Calculated properties

| Compound | Space group | Theory | Remark | Result |
|---|---|---|---|---|
| Al3B5C | Amm2 | PET-OMAD-S (machine-learned potential) | - | conventional cell volume (Z = 2) 151.8 Å³ |
| SnCa2GeO6 | R3 | r²SCAN | - | conventional cell volume (hexagonal axes) 373.2 Å³; number of formula units Z 3; volume per atom 12.44 Å³ |
| BiLuO2Se | Cmcm | r2SCAN+rVV10 | - | conventional cell volume (Z = 4) 345.6 Å³; volume per atom 17.28 Å³ |
| RbF2 | I4/mmm | GGA-PBEsol | - | conventional cell volume 111.0 Å³; number of formula units Z 2 |
| LiBaSr3B3N6 | R-3m | PET-OMAD-S (machine-learned potential) | - | conventional cell volume (hexagonal axes) 626.6 Å³; number of atoms in the cell 42; volume per atom 14.92 Å³ |
| Au2CrO4 | I41/amd | GGA-PBE | - | conventional cell volume (28 atoms) 499.2 Å³; volume per atom 17.83 Å³ |
| Al4InAsSb4 | R3m | GGA-PBEsol | - | conventional cell volume (hexagonal axes) 866.5 Å³; number of formula units Z 3; volume per atom 28.88 Å³ |
| Ni2TlSe2 | I4/mmm | SevenNet-l3i5 (machine-learned potential) | - | conventional cell volume (Z = 2) 202.1 Å³ |
| AlAu | P21/m | DFT-LDA | - | conventional cell volume (4 atoms) 66.44 Å³ |
| NiCuAl2 | P4/mmm | revPBE | - | conventional cell volume (Z = 1) 51.64 Å³ |
| ZnPtSc | Cmcm | r²SCAN | - | conventional cell volume (12 atoms) 205.2 Å³ |
| Hf2Co4Si3Ge | Amm2 | GGA-PBEsol | doubtful: it relaxed to a cell whose proportions differ from the given one's by over 8% | conventional cell volume 264.6 Å³; number of formula units Z 2 |
| La2Mn2O3S2 | I4/mmm | HSE | - | conventional cell volume 305.5 Å³; number of atoms in the cell 18; volume per atom 16.97 Å³ |
| Te | Cmmm | DFT-LDA | - | conventional cell volume (2 atoms) 62.75 Å³ |
| B1 indium nitride | - | WC | - | conventional cell volume 100.4 Å³; number of atoms in the cell 8; volume per atom 12.54 Å³ |
| Ir3V | I4/mmm | PET-OMat-S (machine-learned potential) | - | conventional cell volume (Z = 2) 113.1 Å³; volume per atom 14.14 Å³ |
| Cu7S8 | R-3m | GGA-PBE | - | conventional cell volume (hexagonal axes) 781.2 Å³; number of atoms in the cell 45 |
| Y4Ru2Ag | R-3m | r²SCAN | - | conventional cell volume (hexagonal axes) 485.5 Å³; number of atoms in the cell 21 |
| MgCd4Se5 | P3m1 | HSE | - | conventional cell volume 569.8 Å³; number of formula units Z 2; volume per atom 28.49 Å³ |
| cesium sodium iron chloride double perovskite | - | GGA-PBE | - | conventional cell volume 1166 Å³; number of atoms in the cell 40 |
| tantalum diphosphide | C2/m | SevenNet-0 (machine-learned potential) | - | conventional cell volume (Z = 4) 194.1 Å³ |
| Sc4Se4TeS | C2/m | r2SCAN+rVV10 | - | conventional cell volume 496.7 Å³; number of formula units Z 2; volume per atom 24.84 Å³ |
| Cd2SrBr6 | C2/m | DFT-LDA | - | conventional cell volume 555.3 Å³; number of formula units Z 2; volume per atom 30.85 Å³ |
| Al3Mg | Cmmm | PET-OMat-S (machine-learned potential) | - | conventional cell volume 142.3 Å³; number of atoms in the cell 8; volume per atom 17.79 Å³ |